First-principles data

compound; symmetry; system; functional; r2SCAN molecular adsorption energy of H2O [eV]
tetragonal ScFe2Co4Pt9; P4/mmm, tetragonal; (1 1 4) slab; r2SCAN; -1.05
stannite Cu2HgSiTe4; -; (1 0 2) slab; r2SCAN; -0.75